{"formula": "Sr4SbAsBr2", "sg": "P2/m", "xc": "r2SCAN+rVV10", "mean electron mass [m_e]": 0.43}
{"formula": "CdI2-type CaI2", "case": "nanosheet, 1 ML", "xc": "rVV10", "mean electron mass [m_e]": 0.64}
{"formula": "Au2CuO4P", "sg": "P1", "case": "fixed Au2CuAsO4 cell", "xc": "GGA-PBEsol", "mean electron mass [m_e]": 0.99}
{"formula": "AlAuSe2", "sg": "P42/m", "xc": "r2SCAN+rVV10", "mean electron mass [m_e]": 0.65}